Calculated properties

Q: What does DFT-r2SCAN give for NbTaSnO₆ [P-31c, No. 163]?
A: The unit cell volume is 252.2 Å³ and the number of formula units Z is 2.

Q: What does SevenNet-l3i5 (machine-learned potential) give for V₂Ti₂HfN₅ [Immm, No. 71]?
A: The volume of the conventional unit cell (20 atoms) is 197.4 Å³.